First-principles data

We ran r2SCAN+U on Lu₃Ni₂TaO₉ (Pna2₁) and found that its volume of the conventional unit cell (Z = 4) is 673.8 Å³ and its volume per atom is 11.23 Å³.
When Sc4BBi2 (I4/mmm) is calculated with SevenNet-l3i5 (machine-learned potential), the volume of the conventional unit cell is 326.5 Å³, the number of formula units Z is 2 and the volume per atom is 23.32 Å³.
When VAl5 (P6322) is calculated with r2SCAN, the volume of the conventional unit cell (Z = 2) is 181.2 Å³.
When Sr2SnTiO6 (P4/mmm) is calculated with TPSS, the volume of the conventional unit cell (10 atoms) is 129.1 Å³.
When zirconium orthosilicate (Cmmm) is calculated with PBEsol, the volume of the conventional unit cell (Z = 2) is 123.5 Å³ and the volume per atom is 10.29 Å³.
When Bi₂SiSe₅ (Cmc2₁) is calculated with r2SCAN+rVV10, the volume of the conventional unit cell is 959.0 Å³, the number of formula units Z is 4 and the volume per atom is 29.97 Å³.
When SrNiCuIn (R3m) is calculated with r2SCAN, the volume of the conventional unit cell (hexagonal axes, 12 atoms) is 268.8 Å³.
When thallium vanadium sulfide (I4̄3m) is calculated with optB86b-vdW, the volume of the conventional unit cell (16 atoms) is 425.8 Å³.
We ran r2SCAN on Li₂CoIn₈ (P4/mmm) and found that its volume of the conventional unit cell (11 atoms) is 239.4 Å³.
When FePt₂Ni (P4/mmm) is calculated with HSE06, the volume of the conventional unit cell is 55.11 Å³ and the number of atoms in the cell is 4.
We ran r2SCAN on ScSbSTe₂ (Imm2) and found that its volume of the conventional unit cell (20 atoms) is 618.1 Å³ and its volume per atom is 30.90 Å³.
We ran PBEsol on Cd2MgSTe2 (Imm2) and found that its volume of the conventional unit cell is 361.3 Å³, its number of atoms in the cell is 12 and its volume per atom is 30.11 Å³.
We ran rev-vdW-DF2 on Tl₂ClI (Amm2) and found that its volume of the conventional unit cell is 284.2 Å³ and its number of atoms in the cell is 8.
When Na₂AlGaS₄ (I4̄) is calculated with PBEsol, the volume of the conventional unit cell is 356.7 Å³ and the number of atoms in the cell is 16.
When KO₃Br (R3m) is calculated with LDA, the volume of the conventional unit cell (hexagonal axes) is 227.3 Å³ and the number of formula units Z is 3.
We ran PBEsol on YAgSi (P63/mmc) and found that its volume of the conventional unit cell is 120.0 Å³ and its number of formula units Z is 2.